formula & space group & method & result \\
\hline
C₇H₄FeN₃O₂S₂ & #2 & r2SCAN+rVV10 & electrons per atom (filled shells, Fe 3d) 6.3; band centre from the valence band top (filled shells, Fe 3d) -2.03 eV; electrons per atom (filled shells, C 2p) 2.7; band centre from the valence band top (filled shells, C 2p) -4.94 eV; electrons per atom (filled shells, O 2p) 3.9; band centre from the valence band top (filled shells, O 2p) -6.06 eV \\
Sr₂SnBiAs & #11 & r2SCAN+rVV10 & electrons per atom (filled shells, Sn 5s) 1.6; band centre from the valence band top (filled shells, Sn 5s) -7.09 eV; electrons per atom (filled shells, Sn 5p) 2.8; electrons per atom (filled shells, Bi 6s) 1.8; band centre from the valence band top (filled shells, Bi 6s) -10.65 eV; electrons per atom (filled shells, Bi 6p) 3.9 \\
Pd₈SbP₂ & #12 & DFT (r2SCAN) & electrons per atom (filled shells, Pd 4d) 9.2; band centre from the Fermi level (filled shells, Pd 4d) -3.27 eV; electrons per atom (filled shells, Sb 5s) 1.6; band centre from the Fermi level (filled shells, Sb 5s) -10.36 eV; electrons per atom (filled shells, Sb 5p) 3.3; band centre from the Fermi level (filled shells, Sb 5p) -4.38 eV \\
Mg₅ZnCl₁₂ & #12 & r2SCAN+rVV10 & electrons per atom (filled shells, Zn 3d) 10; band centre from the valence band top (filled shells, Zn 3d) -4.72 eV; electrons per atom (filled shells, Cl 3p) 5.7; band centre from the valence band top (filled shells, Cl 3p) -1.52 eV \\
Cu2Ag3Zn7 & P2/m & DFT (r2SCAN) & electrons per atom (filled shells, Cu 3d) 9.8; band centre from the Fermi level (filled shells, Cu 3d) -3.12 eV; electrons per atom (filled shells, Ag 4d) 9.9; band centre from the Fermi level (filled shells, Ag 4d) -5.38 eV; electrons per atom (filled shells, Zn 3d) 10; band centre from the Fermi level (filled shells, Zn 3d) -7.79 eV \\
Sr₂TiTaO₆ & #123 & r2SCAN+U & electrons per atom (filled shells, Ti 3d) 2.1; band centre from the Fermi level (filled shells, Ti 3d) -4.84 eV; electrons per atom (filled shells, Ta 5d) 2.5; band centre from the Fermi level (filled shells, Ta 5d) -7.05 eV; electrons per atom (filled shells, O 2p) 5.1; band centre from the Fermi level (filled shells, O 2p) -5.82 eV \\
Cs₂NaLuAs₂ & #72 & r2SCAN+rVV10 & electrons per atom (filled shells, Cs 5p) 5.9; band centre from the valence band top (filled shells, Cs 5p) -9.49 eV; electrons per atom (filled shells, Lu 5d) 2.0; electrons per atom (filled shells, Lu 4f) 14; band centre from the valence band top (filled shells, Lu 4f) -4.29 eV; electrons per atom (filled shells, As 4s) 1.6 \\
Mg₈IrAg₂ & #71 & DFT (r2SCAN) & electrons per atom (filled shells, Ir 5d) 8.7; band centre from the Fermi level (filled shells, Ir 5d) -2.24 eV; electrons per atom (filled shells, Ag 4d) 9.9; band centre from the Fermi level (filled shells, Ag 4d) -5.57 eV \\
SnSb4Te7 & P21/m & r2SCAN+rVV10 & electrons per atom (filled shells, Te 5s) 1.9; band centre from the valence band top (filled shells, Te 5s) -11.21 eV; electrons per atom (filled shells, Te 5p) 4.3; band centre from the valence band top (filled shells, Te 5p) -2.70 eV \\
La8Ir3PtTe4 & R-3m & r2SCAN+rVV10 & electrons per atom (filled shells, Pt 5d) 9.0; band centre from the Fermi level (filled shells, Pt 5d) -3.63 eV; electrons per atom (filled shells, Te 5s) 1.6; band centre from the Fermi level (filled shells, Te 5s) -11.35 eV; electrons per atom (filled shells, Te 5p) 4.4; band centre from the Fermi level (filled shells, Te 5p) -3.00 eV \\
La₂MnCrO₆ & #2 & r2SCAN+U & electrons per atom (filled shells, Cr 3d) 4.1; band centre from the valence band top (filled shells, Cr 3d) -2.52 eV; electrons per atom (filled shells, O 2p) 4.9; band centre from the valence band top (filled shells, O 2p) -3.42 eV \\
Er₃Pd₈Sb₄ & #225 & DFT (r2SCAN) & electrons per atom (filled shells, Sb 5p) 3.6; band centre from the Fermi level (filled shells, Sb 5p) -3.88 eV \\
Ba₆RhF & #12 & r2SCAN+rVV10 & electrons per atom (filled shells, Ba 5p) 6.0; band centre from the Fermi level (filled shells, Ba 5p) -14.43 eV; electrons per atom (filled shells, Rh 4d) 9.0; band centre from the Fermi level (filled shells, Rh 4d) -2.12 eV; electrons per atom (filled shells, F 2p) 5.8; band centre from the Fermi level (filled shells, F 2p) -6.78 eV \\
YSc5Pd4 & P4/mmm & DFT (r2SCAN) & electrons per atom (filled shells, Y 4d) 2.3; band centre from the Fermi level (filled shells, Y 4d) -0.93 eV; electrons per atom (filled shells, Sc 3d) 1.7; band centre from the Fermi level (filled shells, Sc 3d) -2.09 eV; electrons per atom (filled shells, Pd 4d) 9.3; band centre from the Fermi level (filled shells, Pd 4d) -3.68 eV \\
AcInPuO₆ & #163 & r2SCAN+U & electrons per atom (filled shells, In 5s) 0.5; band centre from the valence band top (filled shells, In 5s) -5.47 eV; electrons per atom (filled shells, In 5p) 0.7; band centre from the valence band top (filled shells, In 5p) -3.48 eV; electrons per atom (filled shells, Ac 6d) 0.9; band centre from the valence band top (filled shells, Ac 6d) -2.85 eV \\
PdHfF₆ & #225 & DFT (r2SCAN) & electrons per atom (filled shells, Pd 4d) 8.2; band centre from the valence band top (filled shells, Pd 4d) -1.06 eV; electrons per atom (filled shells, Hf 5d) 1.4; band centre from the valence band top (filled shells, Hf 5d) -4.19 eV; electrons per atom (filled shells, F 2p) 5.6; band centre from the valence band top (filled shells, F 2p) -3.30 eV \\